Computed values

Compound	Space group	Theory	Largest clamped electro-optic coefficient [pm/V]	Maximum clamped electro-optic figure of merit n³r/ε (ε along the field) [pm/V]	Maximum clamped electro-optic figure of merit n³r [pm/V]
AlCdAgTe₃	Cm	at 0 K, r2SCAN	7.77	16.34	167.1